At the MACE-MPA-0+D3(BJ) (machine-learned potential) level, ZrSiSe (#129) shows a unit cell volume (Z = 2) of 106.9 Å³.